Simulation summary

compound; symmetry; theory; cell volume [Å³]; number of formula units Z
Na₄MgTe₂Cl₂; I4/mmm, #139; LDA; 431.4; 2